Simulation summary

Q: What does r²SCAN give for Ni4IrSnP in P4/mmm?
A: The unit cell volume (7 atoms) is 89.67 Å³ and the volume per atom is 12.81 Å³.

Q: What does GGA-PBEsol give for BAlN2 in P-4m2?
A: The unit cell volume is 32.26 Å³, the number of formula units Z is 1 and the volume per atom is 8.064 Å³.

Task: estimate the r²SCAN result for TiWVC2 in R3m.
Answer: unit cell volume (hexagonal axes) 167.0 Å³, number of formula units Z 3 and volume per atom 11.13 Å³

Q: What does r²SCAN give for KLuMo2O8 in P-3m1?
A: The unit cell volume (12 atoms) is 219.6 Å³ and the volume per atom is 18.30 Å³.

Task: estimate the r2SCAN+rVV10 result for Nb2SbO7F in Cmmm.
Answer: unit cell volume (Z = 2) 262.5 Å³

Task: estimate the r2SCAN+rVV10 result for C10H12Br8MnN6 in P-1.
Answer: unit cell volume (74 atoms) 1107 Å³

Q: What does r²SCAN give for Fe5Ni4Si18 in I4/mmm?
A: The unit cell volume is 688.0 Å³, the number of formula units Z is 2 and the volume per atom is 12.74 Å³.

Task: estimate the PBEsol+D3 result for InAl2As2P in Pm.
Answer: unit cell volume (12 atoms) 279.2 Å³